Computed values

DFT (PBE) predicts that LaTaN2O (Fmmm) has a volume of the conventional unit cell (Z = 8) of 531.8 Å³.